DFT results

Co2Rh (space group P-3m1) by GGA-PBEsol → net moment 3.43 μB/formula unit
Al12Au17 (space group I-43m) by GGA-PBEsol → net moment 0.00 μB/formula unit
TlRuF6 (space group R-3m) by HSE (remark: other calculations of this phase find no net moment) → net moment 3.00 μB/formula unit
Mo2VCsO8 (space group P-3m1) by r²SCAN (remark: the magnetic order is undecided) → net moment 2.00 μB/formula unit
VBa2S4 (space group P21/m) by r²SCAN+rVV10 (remark: the magnetic order is undecided) → net moment 1.00 μB/formula unit
Ba5Au2 (space group C2/c) by r²SCAN → net moment 0.51 μB/formula unit
Y2S (space group R-3m) by r²SCAN → net moment 0.00 μB/formula unit
InAlAs2 (space group Pmc21) by r²SCAN+rVV10 → net moment 0.00 μB/formula unit
Ga2GeO5 (space group P-1) by r²SCAN → net moment 0.00 μB/formula unit
AuKPo (space group Pmma) by GGA-PBEsol → net moment 0.00 μB/formula unit
NiMgO2 (space group Pmmm) by CAM-B3LYP → net moment 0.00 μB/formula unit
NaCrNpO6 (space group C2/c) by r²SCAN → net moment 2.00 μB/formula unit
CrLu2O6 (space group P21/m) by r²SCAN+U → net moment 0.00 μB/formula unit
CaZn2As2 (space group P-3m1) by r²SCAN → net moment 0.00 μB/formula unit
IrLuBaRbO6 (space group F-43m) by r²SCAN → net moment 0.00 μB/formula unit
AlIn6As7 (space group R3) by r²SCAN+rVV10 → net moment 0.00 μB/formula unit
Ni3BaO4 (space group Cmmm) by optB86b-vdW (remark: another spin order may be lower) → net moment 1.97 μB/formula unit
B2 ZrRu (space group Pm-3m) by r²SCAN+D3 → net moment 0.00 μB/formula unit
V6In5AgO24 (space group P-1) by r²SCAN+U → net moment 0.00 μB/formula unit
BaCu2S2 (space group I4/mmm) by GGA-PBE → net moment 0.00 μB/formula unit
LiCo2O4 (space group P2/c) by r²SCAN+U → net moment 0.00 μB/formula unit
L12 Fe3Ge by r²SCAN → net moment 7.79 μB/formula unit
Cr5Sr9O18 (space group Cmc21) by r²SCAN+U → net moment 0.00 μB/formula unit
VCr2Li3O6 (space group C2/m) by r²SCAN+U → net moment 0.00 μB/formula unit